tetragonal La2FeRuAs2O2 (space group P-4m2) by r²SCAN+SOC -> m_orb(Fe) for M ∥ c 0.027 μB, orbital magnetic moment of iron with spins along the a axis 0.069 μB